Simulation summary

| Crystal | Space group | Functional | Spin magnetisation [T] |
|---|---|---|---|
| CrIr2Pt | P4/mmm | r2SCAN+SOC | 0.41 |
| Ta3Fe2 | P4/mmm | r2SCAN+SOC | 0.30 |
| La2CoPt3As4 | P-4m2 | r2SCAN+SOC | 0.09 |
| Ni6Cu2Al | P4_2/mnm | r2SCAN+SOC | 0.21 |
| FeCo2 | P-3m1 | r2SCAN+SOC | 2.30 |
| Rb2NaHgF6 | I4/mmm | r2SCAN+SOC | 0.07 |
| CrNi14Ga | P4/mmm | r2SCAN+SOC | 0.36 |
| CrRuIr2 | P4/mmm | r2SCAN+SOC | 0.23 |